DFT results

Q: What does PBE+D3(BJ) give for SbNbBi2Cl2 in P3m1?
A: The volume of the conventional unit cell (6 atoms) is 145.9 Å³.

Task: estimate the r²SCAN+rVV10 result for MnCl3 in R3.
Answer: volume of the conventional unit cell (hexagonal axes, 24 atoms) 547.0 Å³

Q: What does DFT-PBEsol give for cubic Zn3As2 in Pn-3m?
A: The volume of the conventional unit cell (10 atoms) is 199.1 Å³.

Task: estimate the PET-MAD-S 1.6+D3(BJ) (machine-learned potential) result for orthorhombic GaInPSb in Pmc21.
Answer: volume of the conventional unit cell 213.0 Å³, number of formula units Z 2 and volume per atom 26.63 Å³

Q: What does r²SCAN+rVV10 give for orthorhombic In2MgSr in Pnma?
A: The volume of the conventional unit cell (16 atoms) is 439.7 Å³.

Q: What does r²SCAN+U give for LiNiSnO4 in Imma?
A: The volume of the conventional unit cell is 307.7 Å³ and the number of formula units Z is 4.

Q: What does Hartree-Fock give for Al2In3Ga3N8 in P3m1?
A: The volume of the conventional unit cell is 202.5 Å³ and the number of formula units Z is 1.

Q: What does DFT (LDA) give for monoclinic Mo3Ta in P2/m?
A: The volume of the conventional unit cell (Z = 1) is 62.22 Å³.

Q: What does hybrid DFT (HSE06) give for rhombohedral InSrB2O6 in R-3?
A: The volume of the conventional unit cell (hexagonal axes, Z = 3) is 376.3 Å³ and the volume per atom is 12.54 Å³.

Q: What does DFT (r2SCAN) give for Cr3Si-type PtMo3?
A: The volume of the conventional unit cell (Z = 2) is 123.8 Å³.

Q: What does Stillinger-Weber (force field) give for orthorhombic ordered CdSe0.5S0.5 in Ima2?
A: The volume of the conventional unit cell (32 atoms) is 839.4 Å³.

Task: estimate the MACE-MPA-0 (machine-learned potential) result for MgHg3SeSTe2 in Cm.
Answer: volume of the conventional unit cell 513.0 Å³ and number of formula units Z 2

Q: What does rev-vdW-DF2 give for monoclinic SnTaS4 in P2/m?
A: The volume of the conventional unit cell is 133.2 Å³, the number of atoms in the cell is 6 and the volume per atom is 22.19 Å³.

Task: estimate the DFT (r2SCAN) result for orthorhombic La2Sr3As4 in Pnma.
Answer: volume of the conventional unit cell (Z = 4) 1156 Å³ and volume per atom 32.11 Å³

Q: What does PET-OMat-S (machine-learned potential) give for trigonal MgCa2S3 in P-3m1?
A: The volume of the conventional unit cell (6 atoms) is 128.5 Å³.

Task: estimate the DFT (LDA) result for trigonal ordered Sn0.25Si0.75 in P3m1.
Answer: volume of the conventional unit cell 91.13 Å³ and number of atoms in the cell 4

Task: estimate the DFT-PBEsol result for tetragonal Co2GaV in P4/mmm.
Answer: volume of the conventional unit cell 46.07 Å³ and number of formula units Z 1

Q: What does DFT (r2SCAN) give for monoclinic CuSc2O6Te in P21/c?
A: The volume of the conventional unit cell is 499.6 Å³, the number of atoms in the cell is 40 and the volume per atom is 12.49 Å³.

Task: estimate the optB88-vdW result for trigonal Hf2S3Se in P3m1.
Answer: volume of the conventional unit cell 139.9 Å³, number of formula units Z 1 and volume per atom 23.32 Å³

Task: estimate the DFT-PBEsol result for L12 CrPd3 in Pm-3m (remark: not the ground state).
Answer: volume of the conventional unit cell 56.39 Å³ and number of formula units Z 1

Q: What does SCAN+rVV10 give for cubic PbPtTi in F-43m?
A: The volume of the conventional unit cell (12 atoms) is 241.1 Å³.

Q: What does r²SCAN+rVV10 give for monoclinic CsC2N3 in C2?
A: The volume of the conventional unit cell is 561.6 Å³, the number of atoms in the cell is 36 and the volume per atom is 15.60 Å³.

Q: What does DFT (r2SCAN) give for hexagonal PtGdSi in P-6m2?
A: The volume of the conventional unit cell (3 atoms) is 61.26 Å³.

Task: estimate the r²SCAN+rVV10 result for rhombohedral LiSbF6 in R-3.
Answer: volume of the conventional unit cell (hexagonal axes, 24 atoms) 288.7 Å³ and volume per atom 12.03 Å³